PtRuZr2As2 (P2_1/m) | DFT-PBEsol | total spin moment 0.00 μB per formula unit
Be15Co8Hf6 (R3m) | DFT-r2SCAN | total spin moment 0.00 μB per formula unit
MgSiO3 (magnesium metasilicate) (C2/m) | DFT-PBEsol | total spin moment 0.00 μB per formula unit
Y6CP2 (P2_1/c) | DFT-r2SCAN | total spin moment 1.95 μB per formula unit
Sr8Ir4CoPd3 (R3m) | DFT (LDA) (remark: another spin order may be lower) | total spin moment 1.83 μB per formula unit
NbTi5Mg4O16 (P1) | r2SCANh | total spin moment 0.00 μB per formula unit
Sn8Ru16Ta6Ti2Sr4K (I4/mmm) | r2SCAN+rVV10 | total spin moment 0.00 μB per formula unit
NiScB4 (Pbam) | DFT-r2SCAN | total spin moment 0.00 μB per formula unit
Co2MgCaSi2 (P-3m1) | DFT-PBEsol (remark: another spin order may be lower) | total spin moment 0.52 μB per formula unit
LaSrN2 (C2/m) | DFT-HSE06 | total spin moment 0.00 μB per formula unit
BeSrSi (P6_3/mmc) | DFT-r2SCAN | total spin moment 0.00 μB per formula unit
Au6Tl4Se5 (P31m) | r2SCANh | total spin moment 0.00 μB per formula unit